DFT results

compound, symmetry, system, method, remark, result
SnBiSb2, R-3m, -, r2SCAN+rVV10, -, resistivity times mean free path along worst axis 9.90 ×10⁻¹⁶ Ω m²
Sc2CoZnC, P4/mmm, -, DFT (r2SCAN), -, states at the Fermi level 0.47 per eV per atom
SrIrAl9, P63/mmc, -, DFT (r2SCAN), -, bulk modulus 81 GPa
Sr2Pt4InGe3, P-4m2, -, DFT (r2SCAN), -, absorption of a small sphere in water (400 to 700 nm) 28 μm²/μm³; absorption of a small sphere in water (700 to 1350 nm) 6.0 μm²/μm³
Y8GaP3Se4, R-3m, -, DFT (r2SCAN), -, plasma frequency 3.38 eV; rms Fermi velocity 6.33 ×10⁵ m/s; resistivity times mean free path 27.7 ×10⁻¹⁶ Ω m²; lowest plasma frequency 3.19 eV; highest plasma frequency 3.47 eV; resistivity times mean free path along best axis 26.4 ×10⁻¹⁶ Ω m²
monoclinic ZrO2, -, F_i-Ca_Zr complex, PBE0, Ca_Zr–F_i can rearrange into a lower defect; F_i can rearrange into a lower defect, binding energy (positive if they attract) (Ca_Zr(-2) + F_i(-1) → Ca_Zr–F_i(-3)) 0.12 eV
sodium zinc fluoride NaZnF4, P2_1/c, -, r2SCAN + spin-orbit coupling, -, "orbital moments (spins along [1 0 0.12], Zn) 0.010 μB; orbital moments (spins along b, Zn) 0.020 μB"
indium titanium fluoride In2TiF6, C2/m, -, OFR2, -, volume 17 Å³ per atom
bismuth nickel oxide Bi2NiO6, Pnnm, -, r2SCAN+U, -, rms displacement along one axis at 0 K (Bi) 0.027 Å; rms displacement along one axis at 0 K (Ni) 0.039 Å; rms displacement along one axis at 0 K (O) 0.057 Å
Ta3AsP6O24, R3, -, DFT (r2SCAN), signs depend on the cell's orientation, piezoelectric stress coefficient (e11) -0.69 C/m²; piezoelectric stress coefficient (e14) 0.22 C/m²; piezoelectric stress coefficient (e15) -0.26 C/m²; piezoelectric stress coefficient (e22) -0.58 C/m²; piezoelectric stress coefficient (e31) -0.11 C/m²; piezoelectric stress coefficient (e33) 0.16 C/m²
intermetallic YZn5, P6/mmm, -, DFT (r2SCAN), -, field gradient Vzz (Y) 2.09 ×10²¹ V/m²; field gradient's asymmetry (Y) 0.00
DyCuW2O8, P-1, -, DFT (r2SCAN), -, bulk over shear modulus 1.97; longitudinal sound speed 4.63 km/s; transverse sound speed 2.54 km/s; mean sound speed 2.84 km/s; Debye temperature 361 K; minimum lattice thermal conductivity 0.99 W/(m K)